Calculated properties

When the chromium tantalum sulfide CrTa₂S₂ in I4/mmm is calculated with DFT (r2SCAN), the total magnetic moment is 0.00 μB per formula unit. When the Fe-Pt-Pd-Ni compound Fe₂PtPdNi₂ in P4/mmm is calculated with hybrid DFT (HSE06) (remark: doubtful: the cells may be in different spin or electronic states, so their differences needn't come from the stated change; another spin order may be lower), the total magnetic moment is 9.16 μB per formula unit. When VPtTe4 in P2/m is calculated with r2SCAN+rVV10 (remark: other calculations of this phase find no net moment), the total magnetic moment is 1.78 μB per formula unit. When Ni9Hf4Ti5 in P31m is calculated with OFR2 (remark: another spin order may be lower), the total magnetic moment is 2.09 μB per formula unit. When the copper zinc ruthenium oxide CuZnRuO₄ in Imma is calculated with DFT (r2SCAN), the total magnetic moment is 1.00 μB per formula unit. When Y4Co3Zn in Pmm2 is calculated with DFT (r2SCAN) (remark: doubtful: it relaxed to a cell whose proportions differ from the given one's by over 8%; other calculations of this phase find no net moment), the total magnetic moment is 1.79 μB per formula unit. When Sn₂Te₂S in R3̄m is calculated with rev-vdW-DF2, the total magnetic moment is 0.00 μB per formula unit. When Ca3Ir2Ga2 in Pbcm is calculated with DFT (r2SCAN), the total magnetic moment is 0.00 μB per formula unit. We ran DFT-PBEsol on the hafnium titanium chromium nitride HfTi₅Cr₂N₈ in I4/mmm (remark: not the ground state) and found that its total magnetic moment is 4.25 μB per formula unit. We ran r2SCAN+rVV10 on monoclinic GaAlO3 in C2/m and found that its total magnetic moment is 0.00 μB per formula unit. When the Y-Os compound YOs in Pm3̄m is calculated with DFT (r2SCAN), the total magnetic moment is 0.00 μB per formula unit. We ran DFT (r2SCAN) on BaW2O7 in I4/mmm and found that its total magnetic moment is 0.00 μB per formula unit. We ran DFT (r2SCAN) on L12 yttrium trialuminide and found that its total magnetic moment is 0.00 μB per formula unit. When Fe₈CN in Fm3̄m is calculated with r2SCAN+rVV10 (remark: another spin order may be lower), the total magnetic moment is 21.75 μB per formula unit. We ran WC on Fe2Ga in I4/mcm and found that its total magnetic moment is 4.61 μB per formula unit. When Be₂BP₅O₁₆ in P2 is calculated with r2SCAN+rVV10, the total magnetic moment is 0.00 μB per formula unit.